Computed values

## HfZr₄N₅ (I4/mmm), (001) in-plane biaxial strain of +2.4%
EV93 results
D(E) averaged from about 0.2 eV below to about 0.2 eV above EF: 0.350 states/eV per atom

## DyMnSb₂ (P4/nmm)
PBEsol results
D(E) averaged from about 0.2 eV below to about 0.2 eV above EF: 2.085 states/eV per atom
spin polarization near the Fermi level: -66.04 %
highest spin magnetic moment among all atomic sites: 4.617 μ_B

## Al3Se2 (R-3m)
r²SCAN results
D(E) averaged from about 0.2 eV below to about 0.2 eV above EF: 0.288 states/eV per atom
Voigt–Reuss–Hill shear modulus: 30.18 GPa
isotropic Young's modulus in the Voigt–Reuss–Hill (VRH) scheme: 77.54 GPa
stiffness matrix element C11: 88.44 GPa
stiffness matrix element C12: 27.13 GPa
stiffness matrix element C13: 49.16 GPa

## CaMgNiGa₂ (P4/mmm), under an applied pressure of 6 GPa
OFR2 results
D(E) averaged from about 0.2 eV below to about 0.2 eV above EF: 0.453 states/eV per atom

## SrCa₂Ga₂ (100) (I4/mmm), slab thickness = 9.7 Å
vdW-DF results
D(E) averaged from about 0.2 eV below to about 0.2 eV above EF: 0.797 states/eV per atom

## hexagonal hafnium diboride, (101̄0) in-plane biaxial strain of +1.5%
PBEsol results
D(E) averaged from about 0.2 eV below to about 0.2 eV above EF: 0.095 states/eV per atom
energy difference ΔE with respect to the unstrained lattice: 8.472 meV per atom
average of the two in-plane principal stresses (tension taken as positive): 9.192 GPa

## Pd4Cu3Ga2 (P-3m1), (10-10) surface, 14.5 Å film
PBEsol results
D(E) averaged from about 0.2 eV below to about 0.2 eV above EF: 0.296 states/eV per atom

## CaF2-type cobalt disilicide, (110) in-plane biaxial strain of +3%
r²SCAN results
D(E) averaged from about 0.2 eV below to about 0.2 eV above EF: 0.344 states/eV per atom
average Fermi velocity: 7.307 10⁵ m/s
directionally averaged bare plasma frequency: 6.309 eV
product of resistivity and electron mean free path, averaged over directions: 9.623 10⁻¹⁶ Ω m²
energy difference ΔE with respect to the unstrained lattice: 20.52 meV per atom
average of the two in-plane principal stresses (tension taken as positive): 7.802 GPa
measured: unstrained CoSi2 (Fm-3m): plasma energy 5.8 eV (optical)

## Ta4In (I4/m), (001) surface, 6.9 Å film
r²SCAN results
D(E) averaged from about 0.2 eV below to about 0.2 eV above EF: 0.766 states/eV per atom

## LaAuSeTe (R3̄m)
PBEsol results
D(E) averaged from about 0.2 eV below to about 0.2 eV above EF: 0.038 states/eV per atom

## Mo₂Ru (I4/mmm)
rMS-RPBEl results
D(E) averaged from about 0.2 eV below to about 0.2 eV above EF: 1.152 states/eV per atom
average Fermi velocity: 4.395 10⁵ m/s

## Pt₅Ge₂Si₃ (P2/m), under an applied pressure of 4.5 GPa
LDA results
D(E) averaged from about 0.2 eV below to about 0.2 eV above EF: 0.375 states/eV per atom

## Sr₂AgHg (Amm2)
rVV10 results
D(E) averaged from about 0.2 eV below to about 0.2 eV above EF: 0.661 states/eV per atom
average Fermi velocity: 4.264 10⁵ m/s

## Hf₃AgCu₂ (P4/mmm)
WC results
D(E) averaged from about 0.2 eV below to about 0.2 eV above EF: 1.289 states/eV per atom

## HfTe (P6̄m2)
HISS results
D(E) averaged from about 0.2 eV below to about 0.2 eV above EF: 0.072 states/eV per atom

## Ta₄RhAl (I422)
LDA results
D(E) averaged from about 0.2 eV below to about 0.2 eV above EF: 0.896 states/eV per atom

## RuRhNiCo (Cmm2)
HSE06 results
remark: doubtful: the cell isn't fully relaxed
D(E) averaged from about 0.2 eV below to about 0.2 eV above EF: 0.515 states/eV per atom
spin polarization near the Fermi level: -43.33 %
highest spin magnetic moment among all atomic sites: 2.298 μ_B

## MnPbAl₂ (I4/mmm), in the MnGaAl₂ lattice
HISS results
D(E) averaged from about 0.2 eV below to about 0.2 eV above EF: 0.264 states/eV per atom
spin polarization near the Fermi level: 9.06 %
highest spin magnetic moment among all atomic sites: 4.066 μ_B

## PtPd (P6̄m2)
r²SCAN results
D(E) averaged from about 0.2 eV below to about 0.2 eV above EF: 1.849 states/eV per atom
average Fermi velocity: 2.959 10⁵ m/s
directionally averaged bare plasma frequency: 6.585 eV
Drude plasma frequency for light polarized in the basal plane: 7.381 eV
unscreened plasma frequency along c: 4.595 eV
product of resistivity and electron mean free path, averaged over directions: 5.116 10⁻¹⁶ Ω m²

## NiB₂ (P6₃/mmc)
OFR2 results
D(E) averaged from about 0.2 eV below to about 0.2 eV above EF: 0.422 states/eV per atom

## Heusler Co2MnGa (Fm-3m)
LDA (VWN) results
D(E) averaged from about 0.2 eV below to about 0.2 eV above EF: 0.559 states/eV per atom
average Fermi velocity: 1.842 10⁵ m/s
spin polarization near the Fermi level: 79.00 %
highest spin magnetic moment among all atomic sites: 2.567 μ_B
measured: ordered moment 3 μB (L21, for Mn)

## Cu2HgGeS2Te2 (Fmm2), +1.6% biaxial strain in the (010) plane
r²SCAN-L results
D(E) averaged from about 0.2 eV below to about 0.2 eV above EF: 0.142 states/eV per atom
energy difference ΔE with respect to the unstrained lattice: 3.894 meV per atom
average of the two in-plane principal stresses (tension taken as positive): 1.628 GPa

## Si₅C₃Ge₂ (I4̄m2), (001) in-plane biaxial strain of +0.8%
r²SCAN-L results
D(E) averaged from about 0.2 eV below to about 0.2 eV above EF: 0.137 states/eV per atom
average of the two in-plane principal stresses (tension taken as positive): 1.644 GPa

## Sc₃VCo₄ (R3̄m), in the Sc₃VRu₄ lattice
PBEsol results
D(E) averaged from about 0.2 eV below to about 0.2 eV above EF: 0.641 states/eV per atom
spin polarization near the Fermi level: 41.99 %
highest spin magnetic moment among all atomic sites: 0.821 μ_B